Calculations on ZrNb3Fe8 [P-3m1] with r2SCAN yield a rigidity modulus of 90 GPa and an elastic modulus of 227 GPa. Calculations on AlMn4Ta [F-43m] with r2SCAN yield a Ta 5d PDOS at EF (states/eV/Ta atom) of 0.53, a Mn 3d PDOS at EF (states/eV/Mn atom) of 0.79 and an Al 3p PDOS at EF (states/eV/Al atom) of 0.29. Calculations on Cd2MgS3 [Immm] with DD-RSH-CAM yield a theoretical band-gap energy of 2.1 eV. Calculations on amorphous As11Se61Te28 with r2SCAN+rVV10 (remark: a learned potential made the glass) yield a harmonic phonon specific heat at 100 K of 0.207 J/g·K, a harmonic phonon specific heat at 150 K of 0.236 J/g·K, a harmonic phonon specific heat at 200 K of 0.250 J/g·K, a harmonic phonon specific heat at 250 K of 0.257 J/g·K, a harmonic phonon specific heat at room temperature of 0.261 J/g·K and a harmonic phonon specific heat at 400 K of 0.265 J/g·K. Calculations on Ga2Sc2La [I4/mmm] with LDA yield a N(E) within ~0.2 eV of EF of 0.922 states/eV per atom. With r2SCAN with HSE06's shift, we obtain for amorphous 67.8ZrO2–11.1Nb2O5–21.1HfO2 (mol%) (remark: a learned potential made the glass) a theoretical Tauc gap energy ET of 4.450 eV and a n at 633 nm of 2.196. Calculations on CuGe3Se4 [Pmn21] with r2SCAN yield a DOS-weighted average of E − EF over occupied Se 4p states of -3.52 eV. With r2SCAN+rVV10, we obtain for CaN2H6Br2 [C2/m] an effective mass of electrons of 0.42 mₑ. With r2SCAN+U, we obtain for MoSc2Na3O6 [C2/m] an electron density-of-states effective mass of 5.4 mₑ, a conduction-band effective DOS at room temperature of 3.1e+20 cm^-3, a spacing of the two lowest conduction bands in the spin channel of the CBM of 0.29 eV, a hole effective mass mh* of 5.2 mₑ, a valence-band density-of-states effective mass of 13 mₑ and an effective density of states in the valence band at room temperature of 1.2e+21 cm^-3. Calculations on a β-Al0.5Ga1.5O3/β-Al1.25Ga0.75O3 heterostructure, strained to β-Al1.25Ga0.75O3 (001) with a dielectric-dependent hybrid + SOC yield a conduction band discontinuity ΔEc (positive if higher in β-Al1.25Ga0.75O3) of 0.817 eV, a theoretical band gap Eg of β-Al0.5Ga1.5O3 of 5.703 eV and a theoretical band gap Eg of β-Al1.25Ga0.75O3 of 6.701 eV. With r2SCAN, we obtain for ThCeBa2O6 [P21/c] an electron occupation of the 5p subshell per barium atom of 5.9, an occupied Ba 5p band centre relative to the VBM of -10.87 eV, an electron occupation of the 5d subshell per cerium atom of 1.5, an occupied Ce 5d band centre relative to the VBM of -2.27 eV, an electron occupation of the 4f subshell per cerium atom of 0.9 and an occupied Ce 4f band centre relative to the VBM of -0.99 eV. Calculations on USrRbO4 [I4mm] with r2SCAN+U yield a total magnetic moment per atom of 0.0 μ_B/atom. With r2SCAN+rVV10, we obtain for BiK2HCl6 [P1] a shortest H–Cl distance of 1.46 Å, a shortest Bi–Cl distance of 2.54 Å and a shortest K–Cl distance of 3.06 Å. Calculations on W2Nb3Ta4 [C2/m] with r2SCAN yield a rigidity modulus of 57.4 GPa, an elastic modulus of 158 GPa, a Poisson's ratio σ of 0.38, a D_calc of 14.5 g/cm³, a B of 213 GPa and a universal anisotropy index A^U of 0.14. Calculations on CaTlBrCl2 [Cmcm] with HSE06 yield a theoretical Eg (direct) of 4.75 eV, a bandgap calculated with spin–orbit coupling (SOC) of 4.41 eV and a theoretical SOC-corrected minimum direct gap of 4.50 eV. Calculations on Cu3Ca3Si [C2/m] with r2SCAN yield an interband contribution to ε2 at 0.5 eV of 58, an interband contribution to ε2 at 0.75 eV of 40, an interband contribution to ε2 at 1 eV of 34, an interband contribution to ε2 at 1.25 eV of 22, an interband contribution to ε2 at 1.5 eV of 19 and an interband contribution to ε2 at 2 eV of 9.8. Calculations on NiSr2TeO6 [P21/c] with r2SCAN+U yield an effective hole mass along the ab-plane normal of 1.3 mₑ, an effective hole mass parallel to b of 2.1 mₑ and an a-axis hole effective mass of 2.4 mₑ. Calculations on NiIrO4 [I41md] with r2SCAN+U yield a Ni-site μ_spin magnitude (incl. SOC) of 1.36 Bohr magnetons, an Ir-site μ_spin magnitude (incl. SOC) of 0.14 Bohr magnetons and a total spin magnetization with SOC of 1.04 μB per formula unit. Calculations on Cr5NiS8 [P2/m] with r2SCAN yield a volume per atom of 17 Å^3/atom. Calculations on Nb5Ge3(110) surface [I4/mcm] (outermost layer half a layer of Ge, subsurface 2 Nb) with r2SCAN yield an azimuthally averaged tensile surface stress of 3.3 N/m. With r2SCAN, we obtain for Au4Mg2CaBa [R-3m] an ε1 at 633 nm of -7.5 and an optical dielectric constant (imaginary part, 633 nm) of 10. Calculations on ReCaSr2O6(100) surface [P21/c] with r2SCAN yield a surface formation energy of 1.2 J m⁻². With HSE06, we obtain for AlBiO3 [I4/mcm] a theoretical band-gap energy of 2.6 eV. Calculations on GaPtTi2 [P4/mmm] with r2SCAN yield an ε1 at 633 nm of -2.0 and an optical dielectric constant (imaginary part, 633 nm) of 17.